First-principles data

compound, symmetry, theory, remark, result
Ti2Ta2Al2C5 (titanium tantalum aluminum carbide), R-3m, r2SCAN, -, unit-cell volume (hexagonal axes) 373.9 Å³; number of formula units Z 3
CN5Ti6, C2/m, SevenNet-0 (machine-learned potential), -, conventional cell volume 232.5 Å³; number of atoms in the cell 24
HfNbMo2S8 (hafnium niobium molybdenum sulfide), P-6m2, HSE06+D3(BJ), -, cell volume 215.0 Å³; number of formula units Z 1
ilmenite-type calcium metastannate, -, MACE-MPA-0 (machine-learned potential), -, conventional cell volume (hexagonal axes) 415.6 Å³; number of formula units Z 6
titanium(IV) oxide, C2/m, r2SCAN+U, -, volume of the unit cell 198.4 Å³; number of formula units Z 6; volume per atom 11.02 Å³
Ba6Tc5O18 (barium technetium oxide), R-3m, PBEsol, -, cell volume V (hexagonal axes) 1135 Å³; number of formula units Z 3
Ti2Pt2AlSb, I-42d, PET-OMat-S (machine-learned potential), -, volume of the conventional unit cell 458.2 Å³; number of formula units Z 4
MgZr2Se4 (magnesium zirconium selenide), P2/m, r2SCAN, -, volume of the unit cell 160.4 Å³; number of formula units Z 1; volume per atom 22.91 Å³
LaMoN3 (lanthanum molybdenum nitride), Pmc2_1, LDA, doubtful: it relaxed to a cell whose proportions differ from the given one's by over 8%, cell volume 124.8 Å³; number of formula units Z 2
CLa3Sb, P4/mbm, r2SCAN, -, cell volume V 279.4 Å³; number of atoms in the cell 10
CrW6Mo7Te28 (chromium tungsten molybdenum telluride), P-6, r2SCAN+rVV10, -, unit-cell volume (42 atoms) 1081 Å³; volume per atom 25.73 Å³
Fe-Ir compound Fe5Ir, C2/m, MACE-MPA-0 (machine-learned potential), -, unit cell volume 150.2 Å³; number of atoms in the cell 12